compound	space group	method	remark	result
GaNiZr$_{4}$N$_{2}$	P-6m2	PBEsol	-	volume of the conventional unit cell (Z = 1) 121.0 Å³
Cr7Ga	I4/mmm	r2SCAN	doubtful	volume of the conventional unit cell (16 atoms) 211.1 Å³
Al$_{3}$Ru$_{2}$	I4/mmm	LDA	-	volume of the conventional unit cell 132.2 Å³; number of formula units Z 2
IrOs$_{3}$B$_{4}$	Pmm2	r2SCAN	-	volume of the conventional unit cell 83.12 Å³; number of formula units Z 1; volume per atom 10.39 Å³
ZnTiPt2	Fm-3m	PBEsol	-	volume of the conventional unit cell 235.5 Å³; number of formula units Z 4; volume per atom 14.72 Å³
Ga$_{8}$ZnPt$_{6}$	R-3	r2SCAN	-	volume of the conventional unit cell (hexagonal axes, Z = 3) 732.1 Å³
Mg$_{2}$SrRaSe$_{4}$	Cm	r2SCAN+rVV10	-	volume of the conventional unit cell 461.4 Å³; number of atoms in the cell 16; volume per atom 28.84 Å³
GeO2	Fm-3m	PBE	-	volume of the conventional unit cell 112.0 Å³; number of formula units Z 4; volume per atom 9.331 Å³
antiperovskite Sc3InN	Pm-3m	AM05	-	volume of the conventional unit cell 87.07 Å³; number of atoms in the cell 5; volume per atom 17.41 Å³
RhAl3	Pm-3m	PET-OMat-S (machine-learned potential)	-	volume of the conventional unit cell (Z = 1) 58.05 Å³
Hf4AlC2Te	P-6m2	r2SCAN	-	volume of the conventional unit cell (Z = 1) 136.4 Å³
Pt5AgP	P4/mmm	MS1	-	volume of the conventional unit cell (Z = 1) 105.6 Å³
Pt$_{2}$VSe$_{6}$	P-3m1	rev-vdW-DF2	-	volume of the conventional unit cell 187.4 Å³; number of formula units Z 1; volume per atom 20.82 Å³
Sr2Pd4BiAsP2	Amm2	PBEsol	-	volume of the conventional unit cell (20 atoms) 396.9 Å³
Al$_{2}$TeSe	P4/mmm	PBEsol	-	volume of the conventional unit cell 80.92 Å³; number of formula units Z 1
CuRb$_{3}$F$_{5}$	I4/mcm	r2SCAN	-	volume of the conventional unit cell 676.8 Å³; number of atoms in the cell 36
GaCu$_{2}$Zr	Fm-3m	LDA	-	volume of the conventional unit cell 225.8 Å³; number of formula units Z 4; volume per atom 14.11 Å³
LiNaRb$_{2}$Te$_{2}$	P-4m2	PET-MAD-S 1.6 (machine-learned potential)	-	volume of the conventional unit cell 208.7 Å³; number of formula units Z 1
AlYN$_{2}$	R3m	PET-OMat-S (machine-learned potential)	-	volume of the conventional unit cell (hexagonal axes) 173.6 Å³; number of atoms in the cell 12
AlIn$_{2}$N$_{3}$	P3m1	PBE	-	volume of the conventional unit cell (Z = 2) 170.5 Å³; volume per atom 14.21 Å³
Zn$_{4}$PbS$_{3}$Se$_{2}$	C2/m	r2SCAN	-	volume of the conventional unit cell (Z = 2) 397.0 Å³; volume per atom 19.85 Å³
cubic Laves phase Ir$_{2}$La	-	revTPSS	-	volume of the conventional unit cell 446.6 Å³; number of formula units Z 8
ZnAu3	Pm-3m	LDA	-	volume of the conventional unit cell 63.60 Å³; number of atoms in the cell 4; volume per atom 15.90 Å³
PbGe$_{2}$SiO$_{8}$	P3	SevenNet-l3i5 (machine-learned potential)	-	volume of the conventional unit cell 235.2 Å³; number of atoms in the cell 12
Ru$_{3}$Cr$_{5}$	P4/mmm	PBEsol	-	volume of the conventional unit cell 96.95 Å³; number of atoms in the cell 8
Si2H6ClF	P21	r2SCAN+D4	-	volume of the conventional unit cell 301.4 Å³; number of formula units Z 2
ordered Zr$_{0.75}$Ti$_{0.25}$Te$_{3}$	Cm	r2SCAN+D3(BJ)	-	volume of the conventional unit cell (32 atoms) 924.2 Å³
Pb$_{3}$Mn$_{2}$Se$_{3}$Te$_{2}$	R-3m	PBEsol	-	volume of the conventional unit cell (hexagonal axes) 786.4 Å³; number of atoms in the cell 30
CuAu$_{2}$SrGe	Imm2	r2SCAN	-	volume of the conventional unit cell 209.3 Å³; number of formula units Z 2
Ga$_{2}$CoY	Cmcm	r2SCAN	-	volume of the conventional unit cell (16 atoms) 274.2 Å³
Ag$_{2}$Te	P42$_{1}$2	r2SCAN+rVV10	-	volume of the conventional unit cell 151.8 Å³; number of atoms in the cell 6
PbGe$_{2}$	Cm	HSE06	-	volume of the conventional unit cell 342.7 Å³; number of atoms in the cell 12